[DFT (PBEsol)] BeZnS2 in R3m, rhombohedral, (0001) in-plane biaxial strain of -0.8%: total energy per atom referenced to zero strain = 1.456 meV/atom, average in-plane normal stress (+ tensile, − compressive) = -1.459 GPa
[r2SCAN+rVV10] C14H10Br2Cu2N4 in P21/c: hull distance = 285 meV/atom, energy of cohesion = 5.03 eV per atom, crystallographic density Dx = 2.38 g/cm^3
[HSE06 with spin–orbit coupling] Tl3TaS4 in I-43m, cubic, p-type carriers: peak τ-scaled power factor σS²/τ at room temperature = 27 ×10¹⁰ W/(m K² s), peak τ-scaled power factor σS²/τ at 600 K = 42 ×10¹⁰ W/(m K² s), peak τ-scaled power factor σS²/τ at 900 K = 48 ×10¹⁰ W/(m K² s)
[r2SCAN+rVV10] LaCuTe2 in P2_1/c, monoclinic: electron band mass = 0.34 m_0